Computed values

Crystal  Symmetry  Case  Method  Result
MgPdF6  R-3  Na on Mg's site  the study of a defect in DD-RSH-CAM (with r²SCAN's lattice and size correction)  defect acceptor level above the VBM (DD-RSH-CAM) 2.46 eV; deepest defect level from the nearest band edge (DD-RSH-CAM) 2.46 eV
2H-gallium(II) sulfide  -  H at an interstitial site (Hᵢ)  the study of a defect in DD-RSH-CAM (with r²SCAN+rVV10's lattice and size correction)  defect acceptor level above the VBM (DD-RSH-CAM) 1.38 eV; deepest defect level from the nearest band edge (DD-RSH-CAM) 1.38 eV; interstitial H donor level below the CBM (DD-RSH-CAM) 1.39 eV; H⁺ interstitial formation energy for E_F at the top of the valence band (DD-RSH-CAM, chemical potential set by H₂ gas) 0.64 eV